Computed values

CdSe (cadmium selenide) [Cmc2₁]; DFT-PBEsol; a-axis length: 4.310 Å; lattice constant b: 7.459 Å; unit cell dimension c: 7.031 Å; density: 5.624 g/cm³; average nearest-neighbor distance ⟨dNN⟩: 2.636 Å; mean Se–neighbor distance (4 nearest neighbors): 2.638 Å; vs measured: CdSe (cadmoselite, wurtzite type, P63mc): density = 5.66 g/cm³ (X-ray density)
Zr₂CB [P3̄m1], at the lattice parameters of Zr₂CN; DFT-PBEsol; phonon resistivity ρph perpendicular to c at T = 300 K: 30.74 μΩ-cm; c-axis electron-phonon resistivity at 300 K: 11.92 μΩ-cm; EPC constant λ: 0.453; electron mean free path at 300 K: 5.894 nm